First-principles data

Compound; Symmetry; System; Theory; Remark; Result; experiment
Hf8Ir4As3P; Cm; -; LDA; -; density of states within about 0.4 eV of the Fermi energy 0.599 states/eV per atom; -
Hf₂TiAg; P4/mmm; -; PBEsol; -; "lowest optical-branch frequency at the BZ center (negative for an imaginary mode) 90.78 cm^-1; basal-plane resistivity due to electron-phonon scattering at 300 K 44.32 μΩ-cm; c-axis ρe-ph at 300 K 99.32 μΩ-cm; electron-phonon mass enhancement parameter λ 0.624; mean free path of electrons at 300 K 3.324 nm"; -
Ta₂ReBe₂; P4/mbm; -; r2SCAN; -; "ωp 3.90 eV; RMS Fermi velocity 5.14 ×10⁵ m/s; product of resistivity and mean free path 17.4 ×10⁻¹⁶ Ω m²; minimum unscreened plasma frequency 3.12 eV; plasma frequency along the direction where it is highest 5.12 eV; product of resistivity and electron mean free path along the most favourable axis 10.3 ×10⁻¹⁶ Ω m²"; -
(110)-oriented Ta₃NbC surface; C2/m; 9.4 Å film; HSE12s; doubtful: it includes the strain energy of another functional's geometry; specific surface energy 3.41 J/m²; -
SrVO₃; P1̄; -; r2SCAN+U; -; "vibrational Helmholtz energy A_vib at 50 K 64 meV per atom; vibrational Helmholtz energy A_vib at 100 K 62 meV per atom; vibrational Helmholtz energy A_vib at 200 K 51 meV per atom; vibrational Helmholtz energy A_vib at 298 K 32 meV per atom; vibrational Helmholtz energy A_vib at 600 K -62 meV per atom; vibrational Helmholtz energy A_vib at 1000 K -241 meV per atom"; -
B20 PtAl; P2₁3; -; HSE06 + spin-orbit coupling; -; "intrinsic σ/τ at 300 K 150 ×10¹⁸ per Ω m s; intrinsic σ/τ at 600 K 150 ×10¹⁸ per Ω m s; intrinsic σ/τ at 900 K 160 ×10¹⁸ per Ω m s"; -
α-quartz SiO₂; P3₂21; Ge–Ge complex (GeSi–GeSi); HSE06; -; "metastable ε(0/1−) − Ev 7.02 eV; metastable Ec − ε(0/1−) 0.76 eV"; -
Sb₄SiTe₇; P3̄m1; -; HSE06 + spin-orbit coupling; -; intrinsic σ/τ at 600 K 0.76 ×10¹⁸ per Ω m s; -
Cr3Co7Ga6; P4/mmm; -; r2SCAN; -; cell volume per atom 11.8 Å3/atom; -
amorphous La₄₄Ca₃₀Ti₂₆ alloy; -; -; r2SCAN; "a learned potential made the glass; the alloy has partly unmixed"; "harmonic vibrational heat capacity per unit mass at 100 K 0.233 J/(g K); harmonic vibrational heat capacity per unit mass at 150 K 0.262 J/(g K); harmonic vibrational heat capacity per unit mass at 200 K 0.274 J/(g K); harmonic vibrational heat capacity per unit mass at 250 K 0.280 J/(g K); harmonic vibrational heat capacity per unit mass at 300 K 0.283 J/(g K); harmonic vibrational heat capacity per unit mass at 400 K 0.287 J/(g K)"; -
BaSrSbCl; R3m; -; RPA@r2SCAN; -; formation energy per atom -1.80 eV/atom; -
Tl4ScPu3S8; R-3m; -; r2SCAN+rVV10 shifted to the HSE06 gap; -; "calculated energy difference ΔE (absorption onset minus band gap) 0.01 eV; lowest photon energy with direct absorption coefficient α_dir ≥ 10 μm⁻¹ 2.34 eV; direct absorption coefficient at 589 nm 0.00 per μm; ideal solar cell efficiency for a 0.5 μm thick absorber with direct absorption only 18.3 %"; -
Pt₇ZnBi₂P₂; I4/mmm; -; r2SCAN; -; "Pt 5d electron count per atom (filled states) 8.9; band center ε_5d − EF of occupied Pt states -3.42 eV; Zn 3d electron count per atom (filled states) 10; band center ε_3d − EF of occupied Zn states -6.92 eV; Bi 6s electron count per atom (filled states) 1.9; band center ε_6s − EF of occupied Bi states -10.99 eV"; -
Zr₂As; I4/mmm; +1% uniaxial strain along [001]; LAK; -; density of states within about 0.2 eV of the Fermi energy 0.554 states/eV per atom; -
CsTl₂AgBr₄; Cmcm; -; r2SCAN+rVV10; -; "electron m* (∥ c) 0.45 m0; a-axis electron effective mass 0.60 m0; conduction-band effective mass along b 31 m0"; -
RbAlF₄; P4/mbm; -; r2SCAN + spin-orbit coupling; -; "hole-band spin splitting 0.00 meV; valence-band spin-splitting strength αv 0.00 eV Å; conduction-band spin splitting 0.00 meV; k-linear conduction-band spin-splitting coefficient 0.00 eV Å"; -
SnSi₅C₃Ge₃; P3m1; -; PET-MAD-S 1.6 (machine-learned potential); without LO-TO splitting; maximum zone-center phonon frequency (no LO-TO splitting) 824 cm^-1; -
Cd₃Se₂Te; Pmm2; -; GW (G₀W₀@PBEsol); -; calculated direct band gap 0.977 eV; -
C₄H₇BrINS₂; Cc; -4.5% uniaxial strain along [100]; r2SCAN+rVV10; -; calculated electronic band gap 2.84 eV; -
V2Nb4C3; P-3m1; -; BLYP; doubtful; density of states within about 0.2 eV of the Fermi energy 0.540 states/eV per atom; -
BaSi₂P₂; P4₂mc; vacancy on the Si sublattice (VSi), site 4e at 0.17 0.5 0.61, in the growth that favours it most; r2SCAN with HSE06 band edges; further charges may be stable; defect formation energy at mid-gap 2.40 eV; -
BiSbSe₃; Pmn2₁; -; optB88-vdW; -; hole effective mass mh* harmonically averaged over directions 0.743 m0; -
AgAlTeSe; Cc; p-type conduction; r2SCAN + spin-orbit coupling; -; "thermopower at 300 K for a doping level of 1e+18 cm⁻³ 435 μV K⁻¹; thermopower at 300 K for a doping level of 1e+19 cm⁻³ 249 μV K⁻¹; thermopower at 300 K for a doping level of 1e+20 cm⁻³ 124 μV K⁻¹; thermopower at 300 K for a doping level of 1e+21 cm⁻³ 80 μV K⁻¹"; -
BaLa₄Si₃O₁₃; P6₃; -; r2SCAN; -; "density ρ 5.38 g cm⁻³; signed distance to the hull of all other phases (positive above) -23 meV per atom; crystal binding energy relative to isolated atoms 6.81 eV/atom"; -
NiSiF₆·6H₂O; R3̄; -; r2SCAN+U+rVV10; -; "E above hull 0.0 meV per atom; density ρ 2.32 g cm⁻³"; density = 2.134 g/cm³ (trigonal)
NbRh deposited on H-terminated diamond (111); -; -; r2SCAN with HSE06 band edges; this method failed its lab check; "φBn 4.09 eV; φBp 1.20 eV"; -
PbCd₁₅Ge₁₆N₃₂; P1; -; r2SCANh; -; cell volume per atom 13.1 Å3/atom; -
SmTiO₃; Pnma; -; r2SCAN+U; -; "main component Vzz of the EFG tensor at Ti 6.72 ×10²¹ V/m²; titanium electric field gradient (EFG) asymmetry parameter 0.67; Ti NQCC (absolute value) 40.2 MHz; highest nuclear quadrupole resonance frequency of titanium 8.20 MHz"; -
ordered W₀.₅Mo₀.₅Rh; Pmm2; -; r2SCAN; -; "stiffness coefficient c11 564 GPa; stiffness coefficient c12 172 GPa; stiffness coefficient c13 161 GPa; stiffness coefficient c22 559 GPa; stiffness coefficient c23 202 GPa; stiffness coefficient c33 511 GPa"; -
Pd₆AuPt; P4/mmm; -; r2SCAN; -; cell volume per atom 15.2 Å3/atom; -
beta-Si3N4; P63/m; Mg on Si's site next to interstitial O; HSE06; "the host may rearrange around Mg_Si–O_i(-4); Mg_Si–O_i(-4) may not be converged; Mg_Si–O_i can rearrange into a lower defect"; "metastable ε(3−/4−) − Ev 3.07 eV; metastable Ec − ε(3−/4−) 2.71 eV"; -
GaAl7N8; Cm; Al vacancy, site 4b at 0.33 0.25 0.17; r2SCAN with HSE06 band edges; further charges may be stable; "unpaired electron number in the q = -2 state 1; unpaired electron number in the q = -3 state 0.00"; -